{"compound": "amorphous Fe66Co23P11", "method": "r2SCAN", "remark": "a learned potential made the glass; some cells are partly ordered; this method failed its lab check", "κ_L(300 K) [W/m-K]": 0.96}
{"compound": "amorphous Co42Fe39B19", "method": "r2SCAN", "remark": "a learned potential made the glass; this method failed its lab check", "κ_L(300 K) [W/m-K]": 0.95}
{"compound": "amorphous Fe68Zr20P12", "method": "r2SCAN", "remark": "a learned potential made the glass; this method failed its lab check", "κ_L(300 K) [W/m-K]": 0.70}
{"compound": "amorphous Co45B27Y18Fe10", "method": "r2SCAN", "remark": "a learned potential made the glass; this method failed its lab check", "κ_L(300 K) [W/m-K]": 0.61}
{"compound": "amorphous Fe51Co34Ta15", "method": "r2SCAN", "remark": "a learned potential made the glass; some cells are partly ordered; this method failed its lab check", "κ_L(300 K) [W/m-K]": 0.71}
{"compound": "amorphous Fe46Co35Hf10Zr9", "method": "r2SCAN", "remark": "a learned potential made the glass; some cells are partly ordered; this method failed its lab check", "κ_L(300 K) [W/m-K]": 0.67}
{"compound": "amorphous Co59Zr20Fe15B6", "method": "r2SCAN", "remark": "a learned potential made the glass; this method failed its lab check", "κ_L(300 K) [W/m-K]": 0.77}
{"compound": "amorphous Co86Zr8B6", "method": "r2SCAN", "remark": "a learned potential made the glass; this method failed its lab check", "κ_L(300 K) [W/m-K]": 0.89}